Calculated properties

Q: What does DFT (PBEsol) give for Mg2RuZn [Imm2]?
A: The cell volume is 124.4 Å³ and the number of formula units Z is 2.

Q: What does MACE-MPA-0 (machine-learned potential) give for In4P3Bi [P-43m]?
A: The cell volume is 238.0 Å³, the number of formula units Z is 1 and the volume per atom is 29.75 Å³.

Q: What does DFT (PBE) give for In3Al2P3As2 [R3m]?
A: The cell volume (hexagonal axes) is 757.5 Å³, the number of formula units Z is 3 and the volume per atom is 25.25 Å³.

Task: estimate the r2SCAN+rVV10 result for Ba4Te3S [Pmmm].
Answer: cell volume 324.5 Å³, number of atoms in the cell 8 and volume per atom 40.56 Å³

Task: estimate the r2SCAN meta-GGA result for Ti3GaO [Pm-3m].
Answer: cell volume (5 atoms) 69.00 Å³

Q: What does DFT (PBEsol) give for RuNi3 [Pmmn]?
A: The cell volume is 88.91 Å³ and the number of atoms in the cell is 8.

Task: estimate the r2SCAN meta-GGA result for Li2CrVO4 [P4122].
Answer: cell volume 277.1 Å³ and number of formula units Z 4

Task: estimate the r2SCAN+U result for PaVO5 [Pbcm].
Answer: cell volume (Z = 4) 376.9 Å³

Q: What does r2SCAN+rVV10 give for InAlSe2S [C2/m]?
A: The cell volume (Z = 4) is 482.8 Å³ and the volume per atom is 24.14 Å³.

Task: estimate the r2SCAN meta-GGA result for MnCu2 [I4/mmm].
Answer: cell volume 75.24 Å³ and number of atoms in the cell 6

Q: What does HSE06 hybrid DFT give for chalcopyrite AgTlSe2 [I-42d]?
A: The cell volume is 468.6 Å³ and the number of atoms in the cell is 16.

Q: What does DFT (PBE) give for CrVBO7 [P21]?
A: The cell volume is 320.6 Å³ and the number of formula units Z is 2.

Task: estimate the r2SCAN meta-GGA result for HoRh3Si2 [P6/mmm].
Answer: cell volume 94.50 Å³ and number of formula units Z 1

Q: What does DFT (PBEsol) give for CaTa2Sb2O11 [Cm]?
A: The cell volume is 479.7 Å³ and the number of atoms in the cell is 32.

Q: What does DFT (PBE) give for TiGeO4 [P-4m2]?
A: The cell volume is 61.50 Å³, the number of atoms in the cell is 6 and the volume per atom is 10.25 Å³.

Q: What does DFT (PBEsol) give for In3GaAl2N6 [P1]?
A: The cell volume (Z = 2) is 310.1 Å³.

Task: estimate the r2SCAN+rVV10 result for SrSc2O2 [I4/mmm].
Answer: cell volume (Z = 2) 233.1 Å³

Task: estimate the r2SCAN meta-GGA result for Rb5IrO6 [C2/m].
Answer: cell volume (Z = 2) 454.8 Å³

Q: What does r2SCAN meta-GGA give for In2MoO3 [P3]?
A: The cell volume (Z = 9) is 821.9 Å³ and the volume per atom is 15.22 Å³.

Q: What does LAK give for KLaNb2O6 [I-42m]?
A: The cell volume (Z = 2) is 267.0 Å³.

Task: estimate the r2SCAN+D4 result for S2O3Cl4 [P-1].
Answer: cell volume (18 atoms) 375.1 Å³ and volume per atom 20.84 Å³

Q: What does HSE06 hybrid DFT give for LuF3 [P63/mmc]?
A: The cell volume (8 atoms) is 89.59 Å³.

Q: What does LAK give for 2H-silicon?
A: The cell volume (4 atoms) is 81.46 Å³ and the volume per atom is 20.37 Å³.

Task: estimate the r2SCAN meta-GGA result for BaSrGe2 [Pmc21].
Answer: cell volume 246.2 Å³ and number of atoms in the cell 8

Q: What does SevenNet-0 (machine-learned potential) give for inverse Heusler Mn2CoGe [F-43m]?
A: The cell volume (Z = 4) is 188.0 Å³.

Q: What does LDA+SOC give for WCo [Pmma]?
A: The cell volume (4 atoms) is 49.62 Å³ and the volume per atom is 12.40 Å³.

Task: estimate the BEEF-vdW result for AuHSe [P-1].
Answer: cell volume 137.0 Å³, number of atoms in the cell 6 and volume per atom 22.84 Å³

Q: What does r2SCAN meta-GGA give for cubic GdCu5?
A: The cell volume (24 atoms) is 343.2 Å³.

Task: estimate the r2SCAN meta-GGA result for Sc8Se [P-62m].
Answer: cell volume (9 atoms) 210.2 Å³

Q: What does r2SCAN meta-GGA give for full-Heusler LiPd2Ge?
A: The cell volume (16 atoms) is 218.7 Å³.

Task: estimate the r2SCAN meta-GGA result for Ag2ZnFeO4 [P2/m].
Answer: cell volume 97.28 Å³, number of atoms in the cell 8 and volume per atom 12.16 Å³

Q: What does HISS give for Ti4PbSiN2 [P2/m]?
A: The cell volume is 107.7 Å³ and the number of formula units Z is 1.